DFT results

Ti3NbCd2AlPbC2 in R-3m was studied in r2SCAN+rVV10, where its magnetic moment per atom equals 0.03 μ_B/atom.

Sc₂HfO₅ (scandium hafnium oxide) in C2/c, #15 was studied in DFT-r2SCAN, where its magnetic moment per atom equals 0.00 μ_B/atom.